VCl4 in P-1 by r2SCAN+U+rVV10 -> electron effective mass 9.60 m₀